First-principles data

| compound | space group | method | remark | total spin moment per formula unit [μB] |
|---|---|---|---|---|
| Rb$_3$Sb$_2$ | P4/mbm, no. 127 | r²SCAN+rVV10 | - | 0.98 |
| Nd2Zr3N3 | C2/m | r²SCAN | 4f moments left out | 0.00 |
| AgCu2MnSe4 | P1 | HSE | another spin order may be lower | 2.0 |
| MgY$_2$O$_4$ | Fd$\bar{3}$m, no. 227 | r²SCAN | - | 0.00 |